DFT results

At the r2SCAN level, Ga3Pt4Ca2Sb in P-4m2, tetragonal shows a formation energy per atom of -0.89 eV/atom.
According to r2SCAN, Mn5As4 in Cmc21, orthorhombic has a formation energy per atom of -0.42 eV/atom.
According to PET-OMat-S+D3(BJ) (machine-learned potential), LuAlBr4Cl2 in C2 has a formation energy per atom of -1.91 eV/atom.
According to r2SCAN, PtIrNbTi in Pmmm, orthorhombic has a formation energy per atom of -0.76 eV/atom.
According to r2SCAN, InMo4O6 in P4/mbm has a formation energy per atom of -1.74 eV/atom.
According to r2SCAN, In2K2Rb4O5 in C2/m, monoclinic has a formation energy per atom of -1.40 eV/atom.
According to MACE-MPA-0 (machine-learned potential), GaNi6Ta in P4/mmm, tetragonal has a formation energy per atom of -0.37 eV/atom.
At the HSE06+D3 level, HfI2 in P63/mmc, hexagonal shows a formation energy per atom of -0.87 eV/atom.
According to r2SCAN, Ir5Co3 in C2/c, monoclinic has a formation energy per atom of 0.04 eV/atom.
At the r²SCAN-L level, MgHgS2 in Pmn21 shows a formation energy per atom of -0.84 eV/atom.
At the r2SCAN level, Al3ZnMg in P21/m, monoclinic shows a formation energy per atom of 0.05 eV/atom.
According to r2SCAN, Ga4Ni2Y3 in C2/m, monoclinic has a formation energy per atom of -0.68 eV/atom.